Simulation summary

Q: What does r2SCAN give for DyNiSn in Pnma (remark: 4f moments left out)?
A: The magnetic moment is 0.00 μB/atom.

Q: What does HSE06 give for CsK3O2 in R-3m?
A: The magnetic moment is 0.00 μB/atom.

Task: estimate the r2SCAN+U result for Ni4O5 in I4/m.
Answer: magnetic moment 0.00 μB/atom

Task: estimate the r2SCAN result for Rb3Au3As2 in R-3m.
Answer: magnetic moment 0.00 μB/atom

Task: estimate the PBE result for the (111) surface of bcc Fe in Im-3m (4.0 Å film).
Answer: magnetic moment 2.69 μB/atom

Task: estimate the r2SCAN+rVV10 result for Cl2Sn in P31m.
Answer: magnetic moment 0.00 μB/atom

Task: estimate the r2SCAN result for PbSnSr in C2/m.
Answer: magnetic moment 0.00 μB/atom

Task: estimate the r2SCAN result for RbTlTeO3 in Pmn21.
Answer: magnetic moment 0.00 μB/atom

Task: estimate the r2SCAN result for YbTl in Pm-3m.
Answer: magnetic moment 0.00 μB/atom

Task: estimate the r2SCAN result for LiRhIn2 in Fm-3m.
Answer: magnetic moment 0.00 μB/atom

Task: estimate the r2SCAN result for KSCl6 in R-3m.
Answer: magnetic moment 0.00 μB/atom

Q: What does r2SCAN give for H6Sc2V in Immm?
A: The magnetic moment is 0.00 μB/atom.

Task: estimate the r2SCAN result for CdPbPd3S2 in R-3m.
Answer: magnetic moment 0.00 μB/atom

Q: What does r2SCAN give for CaYSi4N7 in P63?
A: The magnetic moment is 0.00 μB/atom.

Q: What does r2SCAN+rVV10 give for Ca2InSbTe4 in Cmmm?
A: The magnetic moment is 0.00 μB/atom.

Task: estimate the PBEsol result for AlTh3Br3 in Pm-3m.
Answer: magnetic moment 0.00 μB/atom